| Formula | Symmetry | Functional | Result |
|---|---|---|---|
| Ac3MnRe2N8 | P-3m1 | r2SCAN | magnetic moment 0.29 μB per atom |
| C₁₄H₁₄CdCl₂N₂O₄ | P1̄ | r2SCAN+rVV10 | elastic constant (C45) 4.1 GPa; elastic constant (C46) -2.7 GPa; elastic constant (C56) -1.8 GPa |
| erbium oxyselenide | P3̄m1 | r2SCAN | shear modulus 72.9 GPa; Young's modulus 184 GPa; Poisson ratio 0.26; density 8.90 g/cm³; hydrostatic bulk modulus 127 GPa; universal anisotropy index 0.09 |
| CuInCr₄S₈ | R3m | r2SCAN | formation energy -0.86 eV per atom |